Computed values

Formula & Space group & Case & Theory & Remark & Result \\
\hline
Cs₂ZnF₄ & I4/mmm & - & hybrid DFT (HSE06) & - & softest optical mode frequency at q = 0 (negative if unstable) 60.02 1/cm \\
LiF(100)/LiNbO₂(0001) interface & - & - & r²SCAN+rVV10 with HSE06 band edges & - & E_v(LiF) - E_v(LiNbO₂) -6.76 eV; E_c(LiF) - E_c(LiNbO₂) 2.73 eV \\
ScUZr₂N₄ & P2/m & - & DFT (r2SCAN) & - & density of states at the Fermi level with spin-orbit coupling 0.36 per eV per atom \\
Al₂In & Pmmn & on the lattice of Mg2In & hybrid DFT (HSE06) & - & calculated E_g 0.0 eV \\
a-Si-Al-O-N (cation ratio Si:Al = 76:24, N/(N+O) = 0.18) & - & - & r²SCAN+rVV10 & a learned potential made the glass; this method failed its lab check; its conductivities tend to be low & k_AF (T = 300 K) 1.02 W m-1 K-1; thermal diffusivity (300 K) 0.539 mm²/s \\
PbGaO(BO3) & Pnma & at 600 K & DFT (r2SCAN) & - & median free path of the heat carriers 14 nm; median group velocity of heat-carrying phonons 2.1 km/s; median heat-carrier lifetime 6.7 ps \\
Ca2PtRhSi2 & P21/m & 2 + 2 superlattice & DFT (r2SCAN) & - & average bond length from Rh to its 4 closest atoms 2.429 Å; average bond length from Pt to its 4 closest atoms 2.489 Å \\
Nd₂BeO₄ & P2₁/c & - & DFT (r2SCAN) & - & ΔE_f -3.4 eV atom⁻¹ \\
half-Heusler TaCoSb & - & - & DFT (r2SCAN) & - & calculated density 11.53 g cm⁻³; energy above the lowest-energy combination of other phases 214 meV atom⁻¹; cohesive energy (E_coh) 5.16 eV atom⁻¹; density of states at the Fermi energy 0.95 per eV per atom \\
Zn₃InAlN₄ & Pca2₁ & - & DFT (r2SCAN) & - & calculated density 5.98 g cm⁻³; energy above the lowest-energy combination of other phases 42 meV atom⁻¹; cohesive energy (E_coh) 3.64 eV atom⁻¹; density of states at the Fermi energy 0.01 per eV per atom \\
MgZrSb(100) slab & P4/nmm & 10.8 Å film & HSE12+SOC & - & vacuum work function 4.0 eV \\
Fe₄Ti₂O₉ & Cc & - & DFT (r2SCAN) & - & highest magnetic moment on any atom 3.64 Bohr magnetons; volume magnetization μ_0M 0.00 T; magnetic energy difference ΔE = E_other − E_FM (lowest-energy other order) -92 meV per magnetic atom \\
La₃SnO & Imm2 & - & r²SCAN+rVV10 & - & Fermi-level density of states 0.82 per eV per atom \\
SrRhO₆I(112̄0) slab & P312 & 5.2 Å film & HISS+SOC & - & calculated E_g 3.4 eV \\
ordered Hf₀.₅Zr₀.₅Ag₃ & Pmm2 & - & DFT (r2SCAN) & - & elastic shear modulus 39.0 GPa; Young modulus 106 GPa; Poisson's ratio 0.36; calculated density 10.5 g cm⁻³; K 123 GPa; universal anisotropy index (5G_V/G_R + K_V/K_R − 6) 0.56 \\
LiPSeS₂ & C2/m & - & DFT (r2SCAN) & - & E above hull 33 meV atom⁻¹; cohesive energy (E_coh) 3.31 eV atom⁻¹; calculated density 2.73 g cm⁻³ \\